Simulation summary

compound & space group & case & method & remark & result \\
\hline
Cs₂CaMnF₆ (cesium calcium manganese fluoride) & Fm3̄m & O atom occupying a F lattice site, 1/18 substitution & HSE06 & - & theoretical widest gap near the Fermi level 3.559 eV; theoretical gap between filled and empty levels 3.559 eV; net spin moment of the cell 14 μB; largest spin moment on one atom 4.489 μB \\
UPt₄B (uranium platinum boride) & P6/mmm & under biaxial strain of +1% in the (112̄0) plane & PBEsol+SOC & - & net magnetic moment 0.3 μB/atom \\
Hf4ZrS9Te & P3m1 & +1% biaxial strain in the (0001) plane & optB88-vdW & - & density of states within about 0.4 eV of the Fermi level 0.180 states/eV per atom \\
AuInTe₂ (gold indium telluride) & R3m & - & PBEsol & doubtful & resistivity from phonons at 300 K (in the basal plane) 101.5 μΩ cm; resistivity from phonons at 300 K (along c) 151.3 μΩ cm; electron-phonon coupling constant λ 0.349; electrons' mean free path at 300 K 6.138 nm \\
Sr₂ScRhO₆ (strontium scandium rhodium oxide) & Fm3̄m & - & r2SCAN & - & reflectance (450 nm) 9 %; reflectance (550 nm) 10 %; reflectance (633 nm) 22 %; reflectance (650 nm) 24 % \\
SrRh₂B₂N & I4/mmm & - & r2SCAN & - & lowest optical phonon at the zone centre (negative if imaginary) 126.7 cm⁻¹ \\
MgVF₆ (magnesium vanadium fluoride) & P1̄ & - & r2SCAN+U & - & elastic constant (C44) 47.5 GPa; elastic constant (C55) 47.4 GPa; elastic constant (C66) 40.0 GPa; elastic constant (C14) -20.1 GPa; elastic constant (C15) -0.8 GPa; elastic constant (C16) -0.8 GPa \\
Hf2NbB6 & P6/mmm & - & PET-MAD-S 1.6 (machine-learned potential) & - & volume 10 Å³/atom \\
TiCo5 & Cm & - & MACE-MPA-0 (machine-learned potential) & without LO-TO splitting & highest zone-center phonon frequency 257 cm-1 \\
La(H₂PO₂)₃ & P1̄ & - & r2SCAN & - & rms displacement at 298 K (La, a) 0.096 Å; rms displacement at 298 K (La, b) 0.095 Å; rms displacement at 298 K (La, c) 0.107 Å; rms displacement at 298 K (H, a) 0.201 Å; rms displacement at 298 K (H, b) 0.209 Å; rms displacement at 298 K (H, c) 0.203 Å \\
RuIrNi₄Al₂C & P4mm & 1/1 superlattice & PET-OMat-S (machine-learned potential) & - & shear modulus (Hill average) 82.58 GPa; Young's modulus (Hill average) 217.4 GPa; highest zone-centre vibration of the computed cell 722.5 cm⁻¹; Poisson's ratio (Hill average) 0.316; longitudinal speed of sound in a polycrystal 5.761 km/s; transverse speed of sound in a polycrystal 2.987 km/s \\
a-AlTaO₄/4H-SiC insulator-semiconductor interface & - & - & r2SCAN with hybrid band edges & a learned potential made the glass; this method failed a lab check: barrier for electrons & electron barrier 0.514 eV \\
Y₂ZrNi₂ intermetallic & Immm & - & r2SCAN & - & cohesive energy 4.92 eV/atom; density 6.12 g/cm³ \\
La₄NiCl₅ (lanthanum nickel chloride) & Immm & - & r2SCAN+rVV10 & - & theoretical band gap 0.0 eV \\
TaWAl₆ intermetallic & P4/mmm & - & r2SCAN & - & interband ε2 (0.5 eV) 43; interband ε2 (0.75 eV) 19; interband ε2 (1 eV) 12; interband ε2 (1.25 eV) 8.6; interband ε2 (1.5 eV) 8.6; interband ε2 (2 eV) 26 \\
ScTi₂O₅ (scandium titanium oxide) & Cc & - & r2SCAN+U and HSE06 & - & elastic constant (C11) 281 GPa; elastic constant (C12) 127 GPa; elastic constant (C13) 142 GPa; elastic constant (C22) 338 GPa; elastic constant (C23) 117 GPa; elastic constant (C33) 297 GPa \\